First-principles data

antiperovskite Li₃TeH | WC | volume of the unit cell: 73.41 Å³ | number of formula units Z: 1 | volume per atom: 14.68 Å³
Ga₂V₄O₁₁ (gallium vanadium oxide) in No. 2 | r²SCAN+U | volume of the unit cell: 339.0 Å³ | number of atoms in the cell: 34 | volume per atom: 9.970 Å³
intermetallic V₄Zn₅ in No. 139 | DFT (PBE) | volume of the unit cell: 252.0 Å³ | number of formula units Z: 2 | volume per atom: 14.00 Å³
Cs₂MnSnTe₄ (cesium manganese tin telluride) in No. 70 | DFT (PBE) | volume of the unit cell (Z = 8): 2826 Å³
In₃GaP₂As₂ in No. 6 | DFT (PBEsol) | volume of the unit cell (8 atoms): 203.2 Å³ | volume per atom: 25.40 Å³
rutile WO₂ | DFT (r2SCAN) | volume of the unit cell: 66.00 Å³ | number of formula units Z: 2
CeZrPd₂Sb₂ (cerium zirconium palladium antimonide) in No. 12 | SevenNet-l3i5 (machine-learned potential) | volume of the unit cell (Z = 2): 266.6 Å³
BeHg₂O₃ (beryllium mercury oxide) in No. 44 | vdW-DF3-opt2 | volume of the unit cell (Z = 2): 156.9 Å³ | volume per atom: 13.07 Å³
MgS in F-43m | r²SCAN+rVV10 | volume of the unit cell (8 atoms): 179.3 Å³ | volume per atom: 22.41 Å³
RbGaSiO₄ in No. 173 | DFT (PBE) | volume of the unit cell (Z = 2): 225.1 Å³
rhombohedral BiAlO₃ in No. 161 | DFT-LDA | volume of the unit cell (hexagonal axes, Z = 6): 318.2 Å³ | volume per atom: 10.61 Å³
K3ScNp2Te6 in C2/m | r²SCAN+rVV10 | volume of the unit cell (Z = 2): 845.8 Å³ | volume per atom: 35.24 Å³
CdZnSn₂As₄ (cadmium zinc tin arsenide) in No. 82 | rev-vdW-DF2 | volume of the unit cell: 435.8 Å³ | number of atoms in the cell: 16
RuIr₃Ni₂Si₃ (ruthenium iridium nickel silicide) in No. 156 | PET-OMAD-S (machine-learned potential) | volume of the unit cell: 126.3 Å³ | number of formula units Z: 1
MgZn₂SSe₂ in No. 156 | DFT (r2SCAN) | volume of the unit cell: 110.6 Å³ | number of atoms in the cell: 6
TaVRu2 in P4/mmm | DFT (r2SCAN) | volume of the unit cell: 58.38 Å³ | number of formula units Z: 1
Al₂TeSe in No. 160 | MACE-MPA-0+D3(BJ) (machine-learned potential) | volume of the unit cell (hexagonal axes): 326.7 Å³ | number of formula units Z: 3
Ba4Pt3Si16P4 in P-43n | r²SCAN+rVV10 | volume of the unit cell: 1085 Å³ | number of atoms in the cell: 54
intermetallic MnRuGa₂ in No. 225 | DFT (r2SCAN) | volume of the unit cell (16 atoms): 220.5 Å³
pyrochlore Er₂Sn₂O₇ | DFT (r2SCAN) | volume of the unit cell: 1102 Å³ | number of formula units Z: 8
BeHgS2 in Cm | DFT (r2SCAN) | volume of the unit cell: 309.1 Å³ | number of atoms in the cell: 16
beta-MoSi₂ | r²SCAN+D3(BJ) | volume of the unit cell: 117.9 Å³ | number of atoms in the cell: 9
Sr₂Ca₂Ni₃C₅ (strontium calcium nickel carbide) in No. 12 | DFT (r2SCAN) | volume of the unit cell (24 atoms): 395.8 Å³ | volume per atom: 16.49 Å³
intermetallic Mn₂Pd₃Sn in No. 12 | DFT (r2SCAN) | volume of the unit cell (Z = 4): 380.6 Å³